Calculated properties

Y$_2$CaSe$_2$S$_2$ (space group No. 10) by r2SCAN+rVV10 → net magnetic moment 0.00 μB/formula unit
Rh$_2$NiSb (rhodium nickel antimonide) (space group No. 139) by TASK (remark: other calculations of this phase find no net moment) → net magnetic moment 0.97 μB/formula unit
La2Cu2O5 (space group Pmmn) by r2SCAN+U → net magnetic moment 0.00 μB/formula unit
TiSbTe2 (space group P-3m1) by r2SCAN+D4 → net magnetic moment 0.00 μB/formula unit
AlCl6LiTl2 (space group Fm-3m) by r2SCAN+rVV10 → net magnetic moment 0.00 μB/formula unit
Pb$_2$NiF$_6$ (lead nickel fluoride) (space group No. 139) by DFT-r2SCAN → net magnetic moment 0.00 μB/formula unit
CsI (cesium iodide) (space group No. 194) by DFT-r2SCAN → net magnetic moment 0.00 μB/formula unit
SrCdSn$_2$O$_6$ (strontium cadmium tin oxide) (space group No. 146) by DFT-r2SCAN → net magnetic moment 0.00 μB/formula unit
NaCu$_2$S$_2$ (sodium copper sulfide) (space group No. 166) by r2SCAN+rVV10 → net magnetic moment 0.11 μB/formula unit
MnRuO$_4$ (manganese ruthenium oxide) (space group No. 109) by r2SCANh → net magnetic moment 0.00 μB/formula unit
MoRh$_5$IrB$_3$ (molybdenum rhodium iridium boride) (space group No. 36) by DFT-r2SCAN → net magnetic moment 0.00 μB/formula unit
FeCr2O4 (space group Fd-3m) by r2SCANh (remark: in its own antiferromagnetic order) → net magnetic moment 0.00 μB/formula unit
SnZrReSe6 (space group P3m1) by DFT-PBEsol (remark: another spin order may be lower) → net magnetic moment 0.86 μB/formula unit
tetragonal MoZnSr$_2$O$_6$ by DFT-r2SCAN → net magnetic moment 0.00 μB/formula unit
Li$_6$YN$_3$ (lithium yttrium nitride) (space group No. 12) by DFT-HSE06 → net magnetic moment 0.00 μB/formula unit
NbVCo intermetallic (space group No. 63) by DFT-r2SCAN (remark: the magnetic order is undecided) → net magnetic moment 0.00 μB/formula unit
MgAlB$_4$ (magnesium aluminum boride) (space group No. 191) by DFT-r2SCAN → net magnetic moment 0.00 μB/formula unit
Rb$_2$VSe$_3$ (rubidium vanadium selenide) (space group No. 69) by r2SCAN+rVV10 → net magnetic moment 0.00 μB/formula unit
Co$_3$Sn$_2$O$_8$ (cobalt tin oxide) (space group No. 14) by DFT-r2SCAN (remark: another spin order may be lower) → net magnetic moment 9.00 μB/formula unit
Fe3Rh4Pt (space group Pmma) by DFT-r2SCAN → net magnetic moment 0.00 μB/formula unit
RbTlGe2Te3 (space group P213) by r2SCANh → net magnetic moment 0.00 μB/formula unit
PbAgTeF (space group No. 129) by r2SCAN+rVV10 → net magnetic moment 0.00 μB/formula unit
La4Ga3Ge (space group Pmm2) by DFT-r2SCAN → net magnetic moment 1.41 μB/formula unit
Fe$_3$Pd$_2$CuSb$_3$ (iron palladium copper antimonide) (space group No. 6) by DFT-r2SCAN → net magnetic moment 3.24 μB/formula unit